{"formula": "SnNi5P", "sg": "P4/mmm", "xc": "r2SCAN meta-GGA", "density of states at the Fermi energy [per eV per atom]": 0.62}
{"formula": "M23C6-type Cr21Mo2C6", "xc": "r2SCAN meta-GGA", "density of states at the Fermi energy [per eV per atom]": 0.65}
{"formula": "SrIrAs", "sg": "P213", "xc": "r2SCAN meta-GGA", "density of states at the Fermi energy [per eV per atom]": 0.21}
{"formula": "Ga2AuTe4", "sg": "P-42m", "xc": "r²SCAN+rVV10", "density of states at the Fermi energy [per eV per atom]": 0.45}
{"formula": "Ga3Ru4Ti2", "sg": "P-3m1", "xc": "r2SCAN meta-GGA", "density of states at the Fermi energy [per eV per atom]": 0.24}
{"formula": "ZrNb2", "sg": "P63/mmc", "xc": "r2SCAN meta-GGA", "density of states at the Fermi energy [per eV per atom]": 1.36}
{"formula": "Ag2MgSc", "sg": "Fm-3m", "xc": "r2SCAN meta-GGA", "density of states at the Fermi energy [per eV per atom]": 0.61}
{"formula": "Al3Ag2Ca", "sg": "P6/mmm", "xc": "r2SCAN meta-GGA", "density of states at the Fermi energy [per eV per atom]": 0.25}
{"formula": "AlAu2Ba2", "sg": "C2/m", "xc": "r2SCAN meta-GGA", "density of states at the Fermi energy [per eV per atom]": 0.60}
{"formula": "Nb7B4C4", "sg": "Immm", "xc": "r2SCAN meta-GGA", "density of states at the Fermi energy [per eV per atom]": 0.19}
{"formula": "Ca2N (dicalcium nitride)", "sg": "Fd-3m", "xc": "r2SCAN meta-GGA", "density of states at the Fermi energy [per eV per atom]": 0.060}
{"formula": "Pt2Mg2Sc", "sg": "Pmmn", "xc": "r2SCAN meta-GGA", "density of states at the Fermi energy [per eV per atom]": 0.44}
{"formula": "Rh2MgY3", "sg": "Ibam", "xc": "r2SCAN meta-GGA", "density of states at the Fermi energy [per eV per atom]": 0.46}
{"formula": "CuLaBaSi3", "sg": "Fmmm", "xc": "r2SCAN meta-GGA", "density of states at the Fermi energy [per eV per atom]": 0.43}
{"formula": "TiMnRuIr", "sg": "F-43m", "xc": "r2SCAN meta-GGA", "density of states at the Fermi energy [per eV per atom]": 0.84}
{"formula": "AlY2Ge3", "sg": "Pnma", "xc": "r2SCAN meta-GGA", "density of states at the Fermi energy [per eV per atom]": 0.35}
{"formula": "Bi2ZnSc6", "sg": "P-62m", "xc": "r2SCAN meta-GGA", "density of states at the Fermi energy [per eV per atom]": 0.49}
{"formula": "RhRu4Ti5", "sg": "P4/mmm", "xc": "r2SCAN meta-GGA", "density of states at the Fermi energy [per eV per atom]": 0.39}
{"formula": "Sn4PdY2", "sg": "Amm2", "xc": "r2SCAN meta-GGA", "density of states at the Fermi energy [per eV per atom]": 0.30}
{"formula": "Zr2Ni2Al", "sg": "P4/mbm", "xc": "r2SCAN meta-GGA", "density of states at the Fermi energy [per eV per atom]": 0.60}
{"formula": "NiCaGe3", "sg": "I4mm", "xc": "r2SCAN meta-GGA", "density of states at the Fermi energy [per eV per atom]": 0.31}
{"formula": "In2PdBaSi", "sg": "I4mm", "xc": "r2SCAN meta-GGA", "density of states at the Fermi energy [per eV per atom]": 0.42}
{"formula": "MgScZr2N4", "sg": "Imma", "xc": "r2SCAN meta-GGA", "density of states at the Fermi energy [per eV per atom]": 0.15}
{"formula": "InY3O", "sg": "P4/nmm", "xc": "r2SCAN meta-GGA", "density of states at the Fermi energy [per eV per atom]": 0.31}
{"formula": "Sc4N", "sg": "C2/c", "xc": "r2SCAN meta-GGA", "density of states at the Fermi energy [per eV per atom]": 0.84}
{"formula": "Ga4Pd7La3", "sg": "C2/m", "xc": "r2SCAN meta-GGA", "density of states at the Fermi energy [per eV per atom]": 0.47}
{"formula": "HfSc3GeSi7", "sg": "Pmm2", "xc": "r2SCAN meta-GGA", "density of states at the Fermi energy [per eV per atom]": 0.29}
{"formula": "NiTaAs2", "sg": "Pnma", "xc": "r2SCAN meta-GGA", "density of states at the Fermi energy [per eV per atom]": 0.33}
{"formula": "Nb2TiTe2Se4", "sg": "Cm", "xc": "r²SCAN+rVV10", "density of states at the Fermi energy [per eV per atom]": 0.38}
{"formula": "Ga2La4Ge5", "sg": "P2/m", "xc": "r2SCAN meta-GGA", "density of states at the Fermi energy [per eV per atom]": 0.34}
{"formula": "AlMg2Sc", "sg": "Pmmm", "xc": "r2SCAN meta-GGA", "density of states at the Fermi energy [per eV per atom]": 0.43}
{"formula": "Mg24Dy5", "sg": "I-43m", "xc": "r2SCAN meta-GGA", "density of states at the Fermi energy [per eV per atom]": 0.61}